Simulation summary

* Ge4MgSSe4 in R3m: MACE-MPA-0 (machine-learned potential) bulk modulus B0 29 GPa
* Ag2AlGaO4 in P-3m1, 1 + 1 superlattice: PET-OMAD-S+D3(BJ) (machine-learned potential) bulk modulus B0 166 GPa
* Ruddlesden–Popper V2Sr3O7 in I4/mmm: r2SCAN+U bulk modulus B0 144 GPa
* FeMnYSi2 in I-4m2: DFT (r2SCAN) bulk modulus B0 107 GPa
* Zn3Co4 in I4/mmm: DFT (r2SCAN) bulk modulus B0 150 GPa
* FeRb2I4 in P2_1: r2SCAN+U+rVV10 bulk modulus B0 11 GPa
* La2CaSr3Te6 in C2/m: r2SCAN+rVV10 bulk modulus B0 45 GPa
* MgGaAlO4 in P4122: DFT (r2SCAN) bulk modulus B0 193 GPa
* K2NaFeBr6 in Fm-3m: DFT-PBEsol (remark: not the ground state) bulk modulus B0 20 GPa
* BaCa2Zn2Ga2 in R-3m: DFT-PBEsol bulk modulus B0 34 GPa
* Mg6Y5Sr in Immm: DFT (r2SCAN) bulk modulus B0 39 GPa
* AgIO4 in I41/a: DFT-PBEsol bulk modulus B0 59 GPa
* SrZr(PO4)2 in P-3m1: DFT (r2SCAN) bulk modulus B0 78 GPa
* Ba2Ir in P63mc: DFT-PBEsol bulk modulus B0 12 GPa
* W2TiTa in Pmmm, (3,3) superlattice: EAM (force field) bulk modulus B0 234 GPa
* AlB2-type niobium diboride in P6/mmm: PET-OMAD-S (machine-learned potential) bulk modulus B0 253 GPa